Simulation summary

PET-OMAD-S (machine-learned potential) predicts that ordered Mg0.4Cd0.6S (space group R3m, #160) has a volume of the conventional unit cell (hexagonal axes, 30 atoms) of 715.5 Å³.